First-principles data

Task: estimate the DFT (r2SCAN) result for Al1 Ge1 Hf1 in Cmcm.
Answer: unit-cell volume 212.1 Å³ and number of atoms in the cell 12

Task: estimate the PET-OMat-S (machine-learned potential) result for FeSbSe in P21/c.
Answer: unit-cell volume (Z = 4) 217.2 Å³ and volume per atom 18.10 Å³

Task: estimate the DFT (r2SCAN) result for W2N3 (ditungsten trinitride) in P63/mmc.
Answer: unit-cell volume (10 atoms) 115.3 Å³

Task: estimate the r2SCAN+rVV10 result for Ag1 F7 Hf1 in P21.
Answer: unit-cell volume 231.1 Å³ and number of atoms in the cell 18

Q: What does DFT (LDA) give for Al3 As4 In1 in P-43m?
A: The unit-cell volume is 187.8 Å³, the number of formula units Z is 1 and the volume per atom is 23.47 Å³.

Q: What does r2SCAN+U give for CoO in R-3m?
A: The unit-cell volume (hexagonal axes) is 137.6 Å³ and the number of atoms in the cell is 12.

Task: estimate the PET-OMat-S (machine-learned potential) result for ordered Mg2.5Cd0.5Pt2Au in I4/mmm.
Answer: unit-cell volume 404.1 Å³ and number of atoms in the cell 24

Q: What does DFT-PBEsol give for Bi2 In1 Tl1 in P4/mmm?
A: The unit-cell volume is 116.6 Å³ and the number of formula units Z is 1.

Q: What does DFT (r2SCAN) give for BaCu3PSe5 in P63/mmc?
A: The unit-cell volume is 499.4 Å³, the number of formula units Z is 2 and the volume per atom is 24.97 Å³.

Q: What does DFT-PBEsol give for rock-salt NaCl in Fm-3m?
A: The unit-cell volume (Z = 4) is 175.8 Å³.

Q: What does DFT (r2SCAN) give for Hf2 K1 S4 in P21/m?
A: The unit-cell volume is 354.6 Å³ and the number of formula units Z is 2.

Q: What does DFT (LDA) give for Co3Al2Si3O12 in Ia-3d?
A: The unit-cell volume (160 atoms) is 1438 Å³.

Q: What does DFT-PBEsol give for HfSnO4 in P-4m2?
A: The unit-cell volume is 67.10 Å³ and the number of atoms in the cell is 6.

Task: estimate the SevenNet-l3i5 (machine-learned potential) result for Ag1 Li1 Mg2 in Fm-3m.
Answer: unit-cell volume 299.0 Å³, number of atoms in the cell 16 and volume per atom 18.69 Å³

Task: estimate the rVV10 result for BiSeCl (bismuth selenide chloride) in Pmmn.
Answer: unit-cell volume 183.6 Å³, number of atoms in the cell 6 and volume per atom 30.60 Å³

Task: estimate the DFT (r2SCAN) result for ordered Hf0.75Ti0.25C in Cmmm.
Answer: unit-cell volume (16 atoms) 191.0 Å³